First-principles data

LiNbO3-type zinc metagermanate; r2SCANh; computed band-gap energy: 3.47 eV
BaMnFeAs2 (I-4m2); DFT (r2SCAN); computed band-gap energy: 0.06 eV
C3H7N3O5 (#15); hybrid DFT (HSE06); computed band-gap energy: 6.71 eV
YSc2In2N5 (Cm); hybrid DFT (HSE06); computed band-gap energy: 2.29 eV
C2H5NO2 (P1), at 4 GPa; revM06; computed band-gap energy: 8.91 eV
C18H9Cl2N3O3 (#2); hybrid DFT (HSE06); computed band-gap energy: 3.92 eV
stannite-type Cu2HgSiTe4; hybrid DFT (HSE06); computed band-gap energy: 0.85 eV
Ti2RuSi2 (#71), +1.6% (001) biaxial strain; DFT (LDA); computed band-gap energy: 0.00 eV
Ge4C (#160), +1% (0001) biaxial strain; HSE12 (remark: doubtful); computed band-gap energy: 0.20 eV
BeMoN2 (#186); hybrid DFT (HSE06); computed band-gap energy: 1.47 eV
Cu3MgO4 (#25); DFT (r2SCAN); computed band-gap energy: 0.10 eV
Mn2Mo3O8 (#186); r2SCANh; computed band-gap energy: 2.14 eV
Ag3PdF8 (C222); hybrid DFT (HSE06); computed band-gap energy: 0.00 eV
Ca3PdSb3 (C2/m); hybrid DFT (HSE06); computed band-gap energy: 0.00 eV
CuV2Te4 (#6); hybrid DFT (HSE06); computed band-gap energy: 0.00 eV
2H-tin disulfide (#164); r2SCAN+rVV10; computed band-gap energy: 1.73 eV [lab value: band gap = 2.3 eV (hexagonal)]
Ti2Rh (#139), +0.5% (100) biaxial strain; hybrid DFT (HSE06); computed band-gap energy: 0.00 eV [lab value: unstrained Ti2Rh (phase not stated): band gap = 0 eV (a metal, no gap)]
Fe2AsPSe2 (#4); hybrid DFT (HSE06); computed band-gap energy: 1.22 eV
Sr2Cu2HfS5 (C2/m); hybrid DFT (HSE06); computed band-gap energy: 1.06 eV
HfGe2N4 (P-3m1); r2SCAN+rVV10; computed band-gap energy: 1.71 eV
Sr2NbMoO6 (#12); r2SCAN+U; computed band-gap energy: 1.61 eV
Si2ON2 (Cmc21); hybrid DFT (HSE06); computed band-gap energy: 6.61 eV
Cu2ZnSnSe2Te2 (#5), under uniaxial strain of +0.75% in the [001] direction; hybrid DFT (HSE06); computed band-gap energy: 0.57 eV
BaLa2PdO5 (#127); hybrid DFT (HSE06); computed band-gap energy: 4.27 eV